DFT results

compound  space group  case  theory  remark  result
ScNiCu (100) surface  No. 63  5.9 Å thick film  PBEsol+DMFT  -  electronic heat capacity coefficient γ 4.212 mJ/(mol K²)
La2NiRh3Sb4  P-4m2  -  DFT-r2SCAN  -  energy above hull 13 meV/atom; cohesive energy 4.78 eV/atom; states at Fermi level 0.62 per eV per atom; unenhanced Sommerfeld coefficient 14.6 mJ/(mol K²); density 8.73 g/cm³; formation energy with spin-orbit coupling -0.876 eV/atom
CoAl2  No. 139  -  PBEsol+DMFT  -  electronic heat capacity coefficient γ 4.815 mJ/(mol K²)
a-As–S (43 at.% As and 57 at.% S)  -  -  r²SCAN+rVV10  a learned potential made the glass  vibrational entropy at 300 K 4.13 k_B per atom; zero-point energy 36.9 meV/atom